{"compound": "Hg3ZnTe4", "space_group": "Amm2", "method": "MACE-MPA-0+D3(BJ) (machine-learned potential)", "conventional cell volume [Å³]": 536.6, "number of formula units Z": 2}
{"compound": "RuTiCN", "space_group": "P3m1", "method": "DFT-r2SCAN", "conventional cell volume [Å³]": 80.15, "number of formula units Z": 2, "volume per atom [Å³]": 10.02}
{"compound": "copper", "method": "DFT-PBEsol", "conventional cell volume [Å³]": 45.43, "number of atoms in the cell": 4}
{"compound": "ordered Ta₀.₅Nb₀.₅W", "space_group": "F-43m", "method": "PET-OMAD-S (machine-learned potential)", "conventional cell volume [Å³]": 264.1, "number of atoms in the cell": 16}